Computed values

crystal & space group & functional & result \\
\hline
TiCaAs2O8 & #12 & MACE-MPA-0 (machine-learned potential) & cell volume (Z = 2) 332.1 Å³ \\
Fe3MnPr8 & #186 & PBE & cell volume (Z = 2) 649.2 Å³ \\
Ga2GeSe4 & #164 & r2SCAN+D4 & cell volume (7 atoms) 173.4 Å³; volume per atom 24.77 Å³ \\
TiGaO3 & #148 & PBEsol & cell volume (hexagonal axes) 303.5 Å³; number of formula units Z 6 \\